First-principles data

PbZnTe2 (P3m1) by PET-OMat-S (machine-learned potential) -> volume of the unit cell (8 atoms) 299.2 Å³, volume per atom 37.39 Å³
Al3 Ba3 Ga2 Hg1 (P6̄2m, no. 189) by DFT-r2SCAN -> unit cell volume (9 atoms) 275.5 Å³
Li2BeF4 (R-3) by r2SCANh -> volume of the unit cell (hexagonal axes) 1341 Å³, number of formula units Z 18
Ag1 In6 Ni3 (P3m1, no. 156) by DFT-PBEsol -> volume of the conventional unit cell 183.4 Å³, number of atoms in the cell 10
Hf4 P1 (Pm3̄m, no. 221) by MACE-MPA-0 (machine-learned potential) -> cell volume V 110.7 Å³, number of atoms in the cell 5, volume per atom 22.14 Å³
In3 Ir2 Mg3 Pt1 (P6̄2m, no. 189) by DFT-PBEsol -> cell volume (Z = 1) 156.9 Å³
Hg3 Se4 Zn1 (I4̄2m, no. 121) by DFT-r2SCAN -> cell volume V 442.3 Å³, number of formula units Z 2, volume per atom 27.64 Å³
Na2Mn2TiSe6 (C2/m) by DFT-r2SCAN -> conventional cell volume (22 atoms) 507.3 Å³, volume per atom 23.06 Å³